r²SCAN predicts that RhCuAuIn in Pmmm has a Bader volume averaged over Rh sites of 16.9 Å3, a Bader volume averaged over Cu sites of 12.0 Å3, a Bader volume averaged over Au sites of 19.1 Å3 and a Bader volume averaged over In sites of 14.5 Å3.

r²SCAN gives BaSrSn in Pnma a cell volume per atom of 41.5 A^3/atom.

r2SCAN + spin-orbit coupling predicts that holes in La2MoO6 in I-42m has a thermopower S with 1e+18 carriers/cm³ at 300 K of 762 uV/K, a thermopower S with 1e+19 carriers/cm³ at 300 K of 564 uV/K, a thermopower S with 1e+20 carriers/cm³ at 300 K of 366 uV/K and a thermopower S with 1e+21 carriers/cm³ at 300 K of 171 uV/K.

HSE06 predicts that GaAlBr4 in Pnna has a calculated minimum direct energy gap of 4.75 eV and a calculated band gap including spin-orbit coupling of 4.62 eV.

HSE06 predicts that BaCa2Zr2O7 in Imm2 has a calculated minimum direct energy gap of 5.10 eV and a calculated band gap including spin-orbit coupling of 4.52 eV.

LDA predicts that Hf2Pt2S3Se5 in P3m1 (remark: doubtful: the gap is so narrow that the bands may be crossed or inverted) has a calculated min. direct gap of 0.840 eV.

r2SCAN with HSE06 band edges predicts that a Mg_Ga center in InGaO3 in R-3 (growth conditions most conducive to defect formation) (remark: further charges may be stable) has a formation energy for EF in the middle of the band gap of 1.49 eV.

r²SCAN predicts that KNa5Be8O11 in P-1 has a cell volume per atom of 10.5 A^3/atom.

r²SCAN gives Sc6As2P3S in C2/m a G of 69.8 GPa, an elastic modulus of 170 GPa, a Poisson's coefficient ν of 0.22, a mass density of 3.93 g cm⁻³, an inverse volume compressibility of 99.5 GPa and a universal anisotropy index A^U of 0.27.

vdW-DF-C09 predicts that CaLa2Nb2O9 in I4/mmm (remark: doubtful: it includes the strain energy of another functional's geometry) has an E_f of -3.42 eV/atom.

r2SCAN with HSE06 band edges gives an Ag_In center in Ag2ScInO4 in P-3m1 (atomic chemical potentials pinned by the products of host decomposition) (remark: further charges may be stable) a formation energy E_f of the defect with charge -1 for a Fermi level at the top of the valence band of 2.62 eV and a formation energy E_f of the defect with charge -2 for a Fermi level at the top of the valence band of 4.95 eV.

r²SCAN predicts that CaScB12 in P4/mmm has a 3d-projected local density of states at the Fermi level per eV per calcium atom of 0.057, a 3d-projected local density of states at the Fermi level per eV per scandium atom of 0.86 and a 2p-projected local density of states at the Fermi level per eV per boron atom of 0.034.

HSE06 predicts that L1₂-ordered Pt3Ag (uniaxial strain ε = +1.6% along [001]) has a min. optical phonon freq. at Γ (imag. as negative) of 121.1 cm^-1.

r2SCAN+rVV10 gives Y5Ga2Sb2 in Cmce a worst-axis resistivity scaling figure of merit ρ0 × λ of 122 ×10⁻¹⁶ Ω m² and a charge-current spin polarization Pj of 80 %.

r2SCAN+rVV10 shifted to the HSE06 gap gives C14H16F2N2O3 in P-1 a long-wavelength refractive index of 1.68, an electronic part of the relative permittivity (εel) of 2.83, a refractive index at a wavelength of 589 nm of 1.72, a Δn (long-wavelength limit) of 0.221, a birefringence at 589 nm of 0.258 and a Vd of 26.

r2SCAN + spin-orbit coupling gives arsenolite (As4O6) an electronic band gap at the r2SCAN+SOC level of 4.55 eV. Experimentally, it has a band gap of 4.0 eV (senarmontite type).

HSE06 predicts that W_Hf-Sc_Hf in baddeleyite-type HfO2 (remark: some electrons of W_Hf(-3) may be the host's own) has a binding energy of the complex (n-type limit, EF = Ec, positive = bound) of -0.43 eV.

r²SCAN predicts that ScPd6Ge in Amm2 has an absorptive part ε2 of the interband dielectric function averaged from 800 to 2500 nm of 42.

r²SCAN gives ScCu2In in P63/mmc an interband imaginary permittivity ε″ at 3 eV of 18 and an interband imaginary permittivity ε″ at 5 eV of 11.

r²SCAN predicts that Cu2GeSeS2 in Imm2 has an RMS atomic displacement (Cu, a axis, 298 K) of 0.118 angstrom, an rms displacement of Cu along the b axis at 298 K of 0.124 angstrom, a u_rms,∥c(Cu, 298 K) of 0.129 angstrom, an RMS atomic displacement (Ge, a axis, 298 K) of 0.088 angstrom, an rms displacement of Ge along the b axis at 298 K of 0.088 angstrom and a u_rms,∥c(Ge, 298 K) of 0.090 angstrom.

r2SCAN+rVV10 predicts that Ca5AsS4 in I4/m has a total magnetic moment per atom of 0.10 μB per atom.

MACE-MPA-0 (machine-learned potential) gives CuIn4GaO8 in F-43m an E_f of -1.52 eV/atom.

r²SCAN gives VMnRu4Si2 in R-3m a V 3d orbital occupancy per atom of 3.7, an EF-referenced center of mass of the occupied V 3d partial DOS of -3.49 eV, a Mn 3d orbital occupancy per atom of 5.6, an EF-referenced center of mass of the occupied Mn 3d partial DOS of -3.03 eV, a Ru 4d orbital occupancy per atom of 7.5 and an EF-referenced center of mass of the occupied Ru 4d partial DOS of -3.38 eV.

r²SCAN predicts that a-Ti0.8Zr0.2O2 on top of GaN (remark: a learned potential made the glass) has a mass density of the insulator of 3.72 g cm⁻³ and a relative permittivity of the insulating film at optical frequencies of 4.66.